Computed values

zinc-blende mercury(II) telluride; DFT (LDA); unit cell volume: 265.5 Å³; number of atoms in the cell: 8
GeTe in R-3m; r²SCAN+rVV10; unit cell volume (hexagonal axes, Z = 6): 341.6 Å³
PtAgCu2 in Pmm2; EAM (force field); unit cell volume (4 atoms): 54.78 Å³
CaSc3O2N2 in Cmmm; DFT (r2SCAN); unit cell volume (Z = 2): 187.8 Å³
PtGe3O8 in Pnn2; DFT (r2SCAN); unit cell volume (Z = 2): 229.4 Å³
Bi2Si2O7 in P-1; DFT (r2SCAN); unit cell volume: 591.8 Å³; number of atoms in the cell: 44
Ta2NbN3 in P-6m2; PET-OMAD-S (machine-learned potential); unit cell volume: 63.88 Å³; number of formula units Z: 1; volume per atom: 10.65 Å³
LaTi2AlC in P4/mmm; PET-MAD-S 1.6 (machine-learned potential); unit cell volume (Z = 1): 95.32 Å³
MnRh2Ga3 in P4/mmm; DFT (r2SCAN); unit cell volume (Z = 1): 82.14 Å³
Pd3Be2 in I4/mmm; DFT (r2SCAN); unit cell volume: 118.7 Å³; number of formula units Z: 2; volume per atom: 11.87 Å³
Sc6TeO12 in R-3; DFT (r2SCAN); unit cell volume (hexagonal axes): 647.5 Å³; number of atoms in the cell: 57; volume per atom: 11.36 Å³
BaLa3Se4 in P63/mmc; r²SCAN+rVV10; unit cell volume (16 atoms): 476.2 Å³; volume per atom: 29.76 Å³
Ba2SrZr2TiO9 in P-3m1; DFT (r2SCAN); unit cell volume: 208.7 Å³; number of formula units Z: 1
Ir2Ag in P-3m1; DFT (r2SCAN); unit cell volume: 45.18 Å³; number of atoms in the cell: 3
RbYMnF6 in F-43m; r²SCAN+U; unit cell volume (36 atoms): 633.6 Å³
Nb2O3 in P6322; DFT (r2SCAN); unit cell volume (20 atoms): 242.8 Å³
GdAg4Cu4In3Ga4TeSe15 in P1; r²SCAN+rVV10; unit cell volume: 786.2 Å³; number of formula units Z: 1; volume per atom: 24.57 Å³
ZrCu2Ga2 in I4/mmm; DFT (r2SCAN); unit cell volume: 153.7 Å³; number of atoms in the cell: 10
CaPbZrTiO6 in P4mm; DFT (PBEsol); unit cell volume: 130.3 Å³; number of formula units Z: 1; volume per atom: 13.03 Å³
stannite-type copper cadmium tin selenide; r²SCAN+rVV10; unit cell volume: 386.9 Å³; number of atoms in the cell: 16; volume per atom: 24.18 Å³
Pd2NCl in P-6m2; rev-vdW-DF2; unit cell volume: 214.6 Å³; number of atoms in the cell: 12
ZrRh5As in P4/mmm; DFT (r2SCAN); unit cell volume: 107.3 Å³; number of formula units Z: 1; volume per atom: 15.33 Å³
KInCr2O8 in R-3; DFT (r2SCAN); unit cell volume (hexagonal axes): 515.5 Å³; number of formula units Z: 3
MgRh2Sn3 in R3m; DFT (r2SCAN); unit cell volume (hexagonal axes): 371.0 Å³; number of atoms in the cell: 18